Calculated properties

We ran PET-OMAD-S+D3(BJ) (machine-learned potential) on Al6GaN7 (R3m) and found that its unit cell volume (hexagonal axes) is 438.3 Å³ and its number of formula units Z is 3.
We ran PBEsol on TaMoAuAl5 (Pmm2) and found that its volume of the unit cell (Z = 1) is 123.3 Å³.
We ran r²SCAN+rVV10 on AuIn5S4Se4 (Cmm2) and found that its unit cell volume is 741.2 Å³ and its number of formula units Z is 2.
We ran PET-OMAD-S (machine-learned potential) on Ag3Mg4PdSb4 (P-43m) and found that its volume of the conventional unit cell (12 atoms) is 264.0 Å³.
We ran r²SCAN+rVV10 on Cu3In3O8 (P-1) and found that its cell volume V is 174.7 Å³, its number of atoms in the cell is 14 and its volume per atom is 12.48 Å³.
When C2SiSn (R3m) is calculated with PBE, the unit-cell volume (hexagonal axes) is 160.3 Å³, the number of formula units Z is 3 and the volume per atom is 13.36 Å³.
When Ru3Si2Th (P6/mmm) is calculated with r2SCAN, the unit-cell volume (Z = 1) is 98.16 Å³.
We ran r2SCAN on C8Cs (P6/mmm) and found that its volume of the unit cell is 128.5 Å³, its number of atoms in the cell is 9 and its volume per atom is 14.28 Å³.